{"formula": "C6H14CuN2O5", "sg": "C2/c", "xc": "r²SCAN+rVV10", "unit cell volume (Z = 4) [Å³]": 915.0}